VCoGa2 in P4/mmm was studied in PBEsol+DMFT, where its Sommerfeld coefficient γ equals 7.352 mJ/(mol K²). Within PBEsol+DMFT, Ta2Co3Al3 in P-4m2 is found to have a Sommerfeld coefficient γ of 35.520 mJ/(mol K²). Within PBEsol+DMFT, Hf2V3Pt in R-3m is found to have a Sommerfeld coefficient γ of 14.082 mJ/(mol K²). Within PBEsol+DMFT, Nb5Te2 in I4/mmm (biaxially strained by -2% in the (001) plane) is found to have a Sommerfeld coefficient γ of 16.128 mJ/(mol K²). Within PBEsol+DMFT, Co7Ni in I4/mmm is found to have a Sommerfeld coefficient γ of 423.20 mJ/(mol K²). TaNiSi in F-43m (biaxially strained by -2% in the (001) plane) was studied in PBEsol+DMFT, where its Sommerfeld coefficient γ equals 5.148 mJ/(mol K²). TaVMo2S6Se2 in Pm was studied in PBEsol+DMFT, where its Sommerfeld coefficient γ equals 24.56 mJ/(mol K²). CuAl2-type FeGe2 (+3% strain along the [100] axis, no transverse cell relaxation) was studied in PBEsol+DMFT, where its Sommerfeld coefficient γ equals 36.33 mJ/(mol K²). ZrTi4N5 in I4/mmm was studied in PBEsol+DMFT, where its Sommerfeld coefficient γ equals 12.06 mJ/(mol K²). Within PBEsol+DMFT, Pt3Pd2Cu in P-3m1 (at 3 GPa) is found to have a Sommerfeld coefficient γ of 20.808 mJ/(mol K²). Within PBEsol+DMFT, CdMoIr2 in P4/mmm is found to have a Sommerfeld coefficient γ of 5.292 mJ/(mol K²). Within PBEsol+DMFT, V6TeSe in Pm-3 is found to have a Sommerfeld coefficient γ of 16.272 mJ/(mol K²). Within PBEsol+DMFT, NbSn3S2Se6 in P3m1 is found to have a Sommerfeld coefficient γ of 10.15 mJ/(mol K²). CrMo3Ru2 in R-3m (biaxially strained by +2.4% in the (11-20) plane) was studied in PBEsol+DMFT, where its Sommerfeld coefficient γ equals 9.330 mJ/(mol K²). VSe2 in Pbca was studied in PBEsol+DMFT, where its Sommerfeld coefficient γ equals 24.528 mJ/(mol K²). Ni2CuTeS5 in Cm was studied in PBEsol+DMFT, where its Sommerfeld coefficient γ equals 11.106 mJ/(mol K²). ZrNbGeS6 in P3m1 was studied in PBEsol+DMFT, where its Sommerfeld coefficient γ equals 7.227 mJ/(mol K²). Within PBEsol+DMFT, Rh2CdHg3 in Cmmm is found to have a Sommerfeld coefficient γ of 5.214 mJ/(mol K²). La2Pd6In in P-3m1 was studied in PBEsol+DMFT, where its Sommerfeld coefficient γ equals 6.273 mJ/(mol K²). Within PBEsol+DMFT, the (001) face of NiAu2 in C2/m (13.4 Å thin film) is found to have a Sommerfeld coefficient γ of 12.369 mJ/(mol K²). Within PBEsol+DMFT, CoPt4Ni4 in I4/mmm is found to have a Sommerfeld coefficient γ of 130.41 mJ/(mol K²). Within PBEsol+DMFT, Co3RhNi2 in P3m1 is found to have a Sommerfeld coefficient γ of 74.76 mJ/(mol K²). MnFe2Co in I4/mmm was studied in PBEsol+DMFT, where its Sommerfeld coefficient γ equals 36.628 mJ/(mol K²). Within PBEsol+DMFT, Hf2Pt2Co2ZnGa in P-4m2 (under uniaxial strain of +2.25% in the [110] direction) is found to have a Sommerfeld coefficient γ of 45.688 mJ/(mol K²). The (001) face of Mo2IrNiGe2 in P-4m2 (18.9 Å thin film) was studied in PBEsol+DMFT, where its Sommerfeld coefficient γ equals 31.062 mJ/(mol K²). Within PBEsol+DMFT, VRuCoAl in P4mm is found to have a Sommerfeld coefficient γ of 17.080 mJ/(mol K²). Cs2Ni4Se3S in Amm2 was studied in PBEsol+DMFT, where its Sommerfeld coefficient γ equals 47.91 mJ/(mol K²). Nb2NiBi in P21/m (biaxially strained by -0.5% in the (010) plane) was studied in PBEsol+DMFT, where its Sommerfeld coefficient γ equals 9.860 mJ/(mol K²). The (010) face of Zr2TiN in Immm (4.1 Å thin film) was studied in PBEsol+DMFT, where its Sommerfeld coefficient γ equals 6.436 mJ/(mol K²). Within PBEsol+DMFT, Ni7Sn3 in C2/m is found to have a Sommerfeld coefficient γ of 18.07 mJ/(mol K²). NbGeAs in P4/nmm was studied in PBEsol+DMFT, where its Sommerfeld coefficient γ equals 2.394 mJ/(mol K²). Co3Pt in I4/mmm was studied in PBEsol+DMFT, where its Sommerfeld coefficient γ equals 58.12 mJ/(mol K²).